Calculated properties

- BiPa in R-3m: DFT (r2SCAN) cell volume (hexagonal axes, Z = 3) 193.2 Å³, volume per atom 32.20 Å³
- PbPo in F-43m: hybrid DFT (HSE06) conventional cell volume (8 atoms) 408.9 Å³
- SnNi$_{8}$Y$_{2}$Ge in Immm: hybrid DFT (HSE06) volume of the unit cell 346.0 Å³, number of formula units Z 2
- In4AlPSb4 in R3m: DFT (r2SCAN) unit cell volume (hexagonal axes) 961.8 Å³, number of atoms in the cell 30, volume per atom 32.06 Å³
- ordered Mg$_{3}$Sb$_{1.5}$As$_{0.5}$ in R-3m: DFT (PBEsol) unit cell volume (hexagonal axes) 820.4 Å³, number of atoms in the cell 30, volume per atom 27.35 Å³
- SnTaTi$_{2}$ in P4$_{2}$/mmc: DFT (PBEsol) conventional cell volume 141.3 Å³, number of formula units Z 2
- ZnLa$_{8}$ in I4/mmm: DFT (PBEsol) volume of the unit cell (Z = 2) 561.3 Å³, volume per atom 31.18 Å³
- LiSrAlF$_{6}$ (LiSAF) in P-31c: hybrid DFT (HSE06) conventional cell volume (Z = 2) 231.3 Å³
- AlAu in P2$_{1}$/m: PET-OMat-S (machine-learned potential) cell volume V 140.3 Å³, number of formula units Z 4, volume per atom 17.53 Å³
- Pb$_{3}$SnO$_{6}$ in R3: optPBE-vdW unit cell volume (hexagonal axes, 30 atoms) 515.1 Å³, volume per atom 17.17 Å³
- U$_{3}$BC$_{3}$ in P4/mmm: DFT (r2SCAN) volume of the unit cell (7 atoms) 99.05 Å³
- Co2Se2ICl in Pmm2: r2SCAN+rVV10 unit-cell volume 128.5 Å³, number of formula units Z 1
- Pb$_{6}$SiO$_{8}$ in F-43m: SevenNet-0 (machine-learned potential) unit-cell volume 1237 Å³, number of formula units Z 4
- HgAu$_{2}$SiSTe$_{3}$ in Cm: DFT (r2SCAN) cell volume V 457.9 Å³, number of formula units Z 2, volume per atom 28.62 Å³
- Föppl-structure lithium peroxide: PBE+D3(BJ) cell volume 64.63 Å³, number of atoms in the cell 8
- Li4TeSeS4 in C2/m: SCAN+rVV10 cell volume (20 atoms) 375.4 Å³